Computed values

## Al2CuPTe2 in I-4m2
DFT (r2SCAN) results
unit cell volume: 298.1 Å³
number of formula units Z: 2
volume per atom: 24.84 Å³

## Cs2KYbBr6 in Fm-3m
r2SCAN+rVV10 results
unit cell volume (40 atoms): 1546 Å³

## MoTiGe2 in P-6m2
PET-OMAD-S (machine-learned potential) results
unit cell volume (Z = 1): 62.81 Å³

## Sn2GaMgBa in I-4m2
DFT-PBEsol results
unit cell volume: 277.3 Å³
number of formula units Z: 2

## PdPt in P-6m2
DFT (r2SCAN) results
unit cell volume: 30.32 Å³
number of atoms in the cell: 2

## Ca3CoC3N3 in P63/m
DFT (r2SCAN) results
unit cell volume (Z = 2): 303.0 Å³

## TaHf3C4 in Pm-3m
DFT-PBE results
unit cell volume: 97.43 Å³
number of formula units Z: 1

## ordered In0.5Ga0.5P in Cmmm
r2SCAN+D3(BJ)-ATM results
unit cell volume: 382.5 Å³
number of atoms in the cell: 16

## WC-type NbN
DFT-PBE results
unit cell volume: 21.89 Å³
number of atoms in the cell: 2

## CsO4I in F-43m
DFT-PBEsol results
unit cell volume (Z = 4): 597.8 Å³

## NaKCs2OI2 in Immm
MACE-MPA-0 (machine-learned potential) results
unit cell volume: 533.9 Å³
number of atoms in the cell: 14
volume per atom: 38.14 Å³

## GeO2 in I-4m2
hybrid DFT (HSE06) results
unit cell volume (Z = 8): 422.6 Å³

## SnCaLiCl5 in P1
r2SCAN+rVV10 results
unit cell volume: 222.6 Å³
number of formula units Z: 1

## Ga4BiSb3 in I4mm
r2SCAN+D3(BJ) results
remark: doubtful: it relaxed to a cell whose proportions differ from the given one's by over 8%
unit cell volume (16 atoms): 419.4 Å³

## AlNbTiC in P-6m2
PET-MAD-S 1.6 (machine-learned potential) results
unit cell volume: 112.9 Å³
number of atoms in the cell: 8
volume per atom: 14.11 Å³

## ordered InP0.5As0.5 in R3m
GFN1-xTB (tight binding) results
unit cell volume (hexagonal axes, 24 atoms): 654.4 Å³

## Zr2HfN3 in P-3m1
DFT-PBE results
unit cell volume: 71.96 Å³
number of atoms in the cell: 6

## Y6C2NO3 in C2/m
DFT (r2SCAN) results
unit cell volume (Z = 2): 357.8 Å³

## LaLuH2O2S2 in Pm
DFT-PBEsol results
unit cell volume: 127.9 Å³
number of atoms in the cell: 8

## FeB-type LaSi
r2SCAN0 results
unit cell volume (8 atoms): 206.0 Å³

## Fe4Rb2O7 in C2/m
r2SCAN+U results
unit cell volume: 343.2 Å³
number of atoms in the cell: 26

## Cu2ScLa in P4/mmm
hybrid DFT (HSE06) results
unit cell volume: 83.12 Å³
number of atoms in the cell: 4
volume per atom: 20.78 Å³

## Tl2Li2STe2Se in C2
DFT-PBEsol results
unit cell volume (16 atoms): 459.1 Å³

## NbCa2N3 in Cmc21
r2SCAN+rVV10 results
unit cell volume (24 atoms): 338.9 Å³
volume per atom: 14.12 Å³

## beta-tridymite SiO2 in P63/mmc
DFT (r2SCAN) results
unit cell volume: 202.8 Å³
number of atoms in the cell: 12

## GaInPSb in R3m
SevenNet-l3i5 (machine-learned potential) results
unit cell volume (hexagonal axes): 338.6 Å³
number of atoms in the cell: 12
volume per atom: 28.22 Å³

## MoZn6Hg12O17 in Cm
DFT (r2SCAN) results
unit cell volume: 1216 Å³
number of formula units Z: 2

## ThPrN2 in P4/mmm
DFT (r2SCAN) results
unit cell volume (Z = 1): 69.60 Å³

## xenotime-type GdAsO4
DFT-PBEsol results
unit cell volume (Z = 4): 322.9 Å³

## Rb2Po2O5 in I-4m2
r2SCAN+rVV10 results
unit cell volume (Z = 4): 719.6 Å³

## RhNb8Si2Sb4 in I-42m
DFT (r2SCAN) results
unit cell volume: 543.9 Å³
number of atoms in the cell: 30

## L11 PtCu in R-3m
r2SCAN+rVV10 results
unit cell volume (hexagonal axes, Z = 3): 80.70 Å³
volume per atom: 13.45 Å³